DFT results

| crystal | symmetry | theory | result | measured |
|---|---|---|---|---|
| K2MnF5·H2O | P21/m | r2SCAN+U | mean field temperature 142 K; Curie Weiss temperature -143 K | Curie-Weiss temperature = -295 K (magnetic susceptibility) |
| Rb3Fe2Se4 | Pnma | DFT (r2SCAN) | mean field temperature 834 K; Curie Weiss temperature -149 K; magnon bandwidth 130 meV; fastest magnon speed 30 km/s; slowest magnon speed 3.1 km/s | - |
| VOBr (vanadium(III) oxide bromide) | Pmmn | r2SCAN+U+rVV10 | mean field temperature 58 K; Curie Weiss temperature -18 K; magnon bandwidth 19 meV; fastest magnon speed 9.3 km/s | - |
| Sr3Fe2N4 | Pnna | DFT (r2SCAN) | mean field temperature 2030 K; Curie Weiss temperature -2280 K | - |